Simulation summary

MgNbCoB6 in Pmma, orthorhombic by DFT (PBEsol) => cell volume V (18 atoms) 156.8 Å³
ordered Ta1.5Nb2.5Au in Amm2, orthorhombic by DFT (PBEsol) => cell volume V 347.4 Å³, number of atoms in the cell 20
AgPbMgF5 in C2/c by r2SCAN meta-GGA => cell volume V (64 atoms) 853.8 Å³
cobalt disilicide in I4/mmm, tetragonal by MACE-MPA-0 (machine-learned potential) => cell volume V 69.67 Å³, number of atoms in the cell 6
NaHSe in I4mm by r2SCAN+rVV10 => cell volume V 124.5 Å³, number of formula units Z 2
RbLiCd3O4 in Cm by MACE-MPA-0+D3(BJ) (machine-learned potential) => cell volume V 285.1 Å³, number of atoms in the cell 18
Ba2ZrGeO6 in Fm-3m, cubic by DFT (PBEsol) => cell volume V 522.4 Å³, number of atoms in the cell 40
Sr4NiPdAg2 in P-6m2 by r2SCAN meta-GGA => cell volume V (8 atoms) 272.9 Å³, volume per atom 34.11 Å³